Simulation summary

r²SCAN+U gives WMg2CuO6 (P2_1/c, #14) a net moment per formula unit of 0.00 μB.
DFT-r2SCAN predicts that PrB4C2 (I4/mmm) (remark: 4f moments left out) has a net moment per formula unit of 0.00 μB.
vdW-DF-cx predicts that nickelous chloride (Fm-3m, #225) (remark: another spin order may be lower) has a net moment per formula unit of 2.00 μB.
DFT-r2SCAN predicts that ZnMgO2 (P-4m2, #115) has a net moment per formula unit of 0.00 μB.
DFT-r2SCAN gives Co3Rh2 (R-3m, #166) (remark: another spin order may be lower) a net moment per formula unit of 7.37 μB.
r²SCAN+SOC predicts that NiPt2Fe (P4/mmm, #123) has a net moment per formula unit of 5.07 μB.
DFT-HSE06 predicts that VBa2O4 (I4/mmm, #139) has a net moment per formula unit of 0.00 μB.
DFT-r2SCAN gives antiperovskite Co3MgC a net moment per formula unit of 0.00 μB.
DFT-r2SCAN predicts that NiTiB (Cmcm, #63) has a net moment per formula unit of 0.00 μB.
DFT-r2SCAN predicts that Nb2CsO5F (Cc, #9) has a net moment per formula unit of 0.00 μB.
r²SCAN+rVV10 predicts that rhombohedral diantimony triselenide has a net moment per formula unit of 0.00 μB.
r²SCAN+rVV10 predicts that Cr2MnK2Te5 (P3m1, #156) (remark: the magnetic order is undecided) has a net moment per formula unit of 11.0 μB.
DFT-r2SCAN predicts that Os3CaB2 (P6/mmm, #191) has a net moment per formula unit of 0.00 μB.
DFT-r2SCAN gives CoVAs2 (P-3m1, #164) a net moment per formula unit of 0.00 μB.
DFT-r2SCAN predicts that RuSi26C27 (F-43m) has a net moment per formula unit of 0.00 μB.
DFT-r2SCAN predicts that TiScN2 (I4_1/amd, #141) has a net moment per formula unit of 0.00 μB.
r²SCAN+rVV10 gives GaInTe2 (P-3m1, #164) a net moment per formula unit of 0.00 μB.
vdW-DF-cx gives Mn2LaSi2 (I4/mmm, #139) (remark: other calculations of this phase find no net moment) a net moment per formula unit of 3.45 μB.
DFT-PBE gives CdNiO2 (P3m1) (remark: another spin order may be lower) a net moment per formula unit of 2.03 μB.
r²SCAN+U predicts that MnBa2O4 (I4/mmm, #139) has a net moment per formula unit of 0.00 μB.
DFT-r2SCAN predicts that V2ZrNa3S6 (C2/m, #12) has a net moment per formula unit of 0.00 μB.
r²SCAN+rVV10 predicts that IrKCl6 (F-43m, #216) has a net moment per formula unit of 2.0 μB.
r²SCAN+rVV10 predicts that Fe2TaAs3 (I4/mmm, #139) (remark: the magnetic order is undecided) has a net moment per formula unit of 5.26 μB.
r²SCAN+rVV10 predicts that InSbTe3 (P2_1/m, #11) has a net moment per formula unit of 0.00 μB.
r²SCAN+U gives diiron trioxide (Pna2_1, #33) a net moment per formula unit of 0.00 μB.
DFT-r2SCAN gives Hg4MgTbLi (P4/nmm, #129) (remark: 4f moments left out) a net moment per formula unit of 0.00 μB.
DFT-r2SCAN predicts that Cu2LaSi2 (I4/mmm, #139) has a net moment per formula unit of 0.00 μB.
DFT (LDA) gives hexagonal GaPtMn (P6_3/mmc, #194) a net moment per formula unit of 3.2 μB.
r²SCAN+rVV10 predicts that IrSc4BiSb4I30 (P1, #1) has a net moment per formula unit of 0.00 μB.
DFT-PBEsol predicts that AuNi5 (Cmmm) has a net moment per formula unit of 2.84 μB.
DFT (LDA) predicts that In4V2Ca (I4/mmm, #139) (remark: not the ground state) has a net moment per formula unit of 0.27 μB.
DFT-PBE gives NiCoFeMn (Amm2, #38) (remark: another spin order may be lower) a net moment per formula unit of 8.50 μB.